* ScPdCuSi2 [I-4m2, tetragonal]: r2SCAN EFG tensor eigenvalue Vzz for Sc 0.97 ×10²¹ V/m², Sc quadrupolar asymmetry parameter ηQ 0.00, magnitude of e²qQ/h at the Sc site 5.18 MHz, maximum scandium nuclear quadrupole resonance (NQR) frequency 1.11 MHz, EFG tensor eigenvalue Vzz for Pd -0.96 ×10²¹ V/m², Pd quadrupolar asymmetry parameter ηQ 0.00
* CrMnFe2 [F-43m]: r2SCAN mean atoms-in-molecules (AIM) charge on Cr 0.39 e, mean atoms-in-molecules (AIM) charge on Mn 0.08 e, mean atoms-in-molecules (AIM) charge on Fe -0.24 e
* Ca3Al2O6 (C3A) [R-3m, rhombohedral]: r2SCAN+rVV10 calculated electronic band gap 3.72 eV
* Sb8Te3 [R-3m, rhombohedral], (01-15) surface, Sb-terminated, with Te beneath: r2SCAN+rVV10 E_vac − EF 4.20 eV
* InS (indium(II) sulfide) [Pnnm, orthorhombic]: r2SCAN crystal density 4.91 g cm⁻³, E_compound − E_competing phases -37 meV/atom, atomisation energy per atom 3.38 eV per atom; vs experimental value: density = 5.18 g/cm³
* K4IBr2Cl [Imma, orthorhombic]: r2SCAN+rVV10 energy above the hull (EAH) 20 meV/atom, atomisation energy per atom 3.14 eV per atom, crystal density 2.77 g cm⁻³, heat of formation with spin-orbit effects included -1.960 eV per atom
* CuPt-ordered InGaP2 [R3m], interstitial P: HSE06 charge-state transition level (0/+) referenced to the VBM 0.69 eV, charge-state transition level (0/+) under the CBM 0.79 eV, charge-state transition level (-/0) referenced to the VBM 1.10 eV, charge-state transition level (-/0) under the CBM 0.38 eV
* Mg5OTe4 [I-4m2, tetragonal]: r2SCAN lowest Γ-point phonon frequency excluding acoustic modes (imaginary reported as negative) 32.10 cm^-1, mean high-frequency relative permittivity 5.191, static refractive index n(0) averaged over directions 2.278, optical anisotropy Δn (ne − no) 0.119
* Na2CuP [Cmcm, orthorhombic]: r2SCAN + SOC (remark: The undoped crystal's own electrons and holes change the coefficient by 10 μV/K or more up to 10¹⁹ per cm³ at 900 K, and the second set's often at heavier doping and lower temperature too. Those values hang on the gap, and on giving electrons and holes the same relaxation time. r2SCAN usually makes a gap too narrow. HSE06 gives these bands a gap of 1.31 eV) 600 K thermoelectric power (TEP) without doping -358 μV/K, 900 K thermoelectric power (TEP) without doping -267 μV/K
* Ti3S3Se2Te [R3, rhombohedral], at the lattice parameters of Hf3S3Se2Te: rVV10 lowest Γ-point phonon frequency excluding acoustic modes (imaginary reported as negative) 53.88 cm^-1
* Co3CuAl4 [P2/m], (110) surface, 11.5 Å film: r2SCAN+rVV10 surface energy 2.24 J m⁻²
* MnIn [P6/mmm, hexagonal]: HSE06 D(E) averaged from about 0.2 eV below to about 0.2 eV above EF 0.445 states/eV per atom, degree of spin polarisation around EF -26.03 %, maximum spin magnetic moment on a single atom 4.250 Bohr magnetons